AMSET without the carriers' screening of phonons (r2SCAN's bands fitted to HSE06's, with spin-orbit coupling) predicts that wolframite-type MgWO4 (space group No. 13) has a share of polar phonons in the pure crystal's scattering of electrons at 900 K of 99 %, a ratio of the best axis's peak power factor with electrons at 900 K by AMSET to the worst axis's at that doping of 7.2, a peak power factor with electrons at 900 K by AMSET along the best axis of 3.0 μW/(cm K²), a conductivity with 10¹⁹ electrons per cm³ at 900 K by AMSET of 1 S/cm and a mobility with 10¹⁹ electrons per cm³ at 900 K by AMSET of 0.0 cm²/(V s).